We ran r²SCAN on Ag₄Zn₅Al₂ (space group #10) and found that its E above hull is 70 meV per atom, its cohesion energy is 2.34 eV per atom, its density of states at the Fermi energy is 0.22 per eV per atom, its band-structure Sommerfeld coefficient γ_band is 5.8 mJ/(mol K²) and its density is 7.72 g/cm3.